Calculated properties

At the DFT (r2SCAN) level, the (112) surface of MgRh2P (space group Cmcm) shows a work function Φ of 4.48 eV. According to DFT (r2SCAN), Pa<sub>2</sub>H<sub>2</sub>Te<sub>3</sub> (space group Immm) has a ΔH<sub>f</sub> of -0.85 eV per atom. At the HSE06 with spin–orbit coupling level, electron carriers in ordered Mg<sub>0.5</sub>Zn<sub>0.5</sub>SiP<sub>2</sub> (space group I-4) shows a thermopower S with 1e+18 carriers/cm³ at 900 K of -551 μV K⁻¹, a thermopower S with 1e+19 carriers/cm³ at 900 K of -358 μV K⁻¹, a thermopower S with 1e+20 carriers/cm³ at 900 K of -198 μV K⁻¹ and a thermopower S with 1e+21 carriers/cm³ at 900 K of -92 μV K⁻¹. At the DFT (r2SCAN) level, ScNi<sub>2</sub>Zn<sub>2</sub> (space group C2/m) shows a L* value of 78, a color coordinate a* of 0.00, a yellowness (b*) of 3 and a C* of 3.